## Ba4AsSe3 [I4/mmm]
r2SCAN+rVV10 results
conventional cell volume: 581.3 Å³
number of atoms in the cell: 16
volume per atom: 36.33 Å³

## VAu2 [Cmcm]
PBEsol results
conventional cell volume: 195.0 Å³
number of atoms in the cell: 12

## C5H3ClN2O2 [P1]
vdW-DF3-opt1 results
conventional cell volume: 141.0 Å³
number of atoms in the cell: 13
volume per atom: 10.85 Å³

## Be16Si15CAs32 [I-4]
r2SCANh results
conventional cell volume (128 atoms): 2372 Å³
volume per atom: 18.53 Å³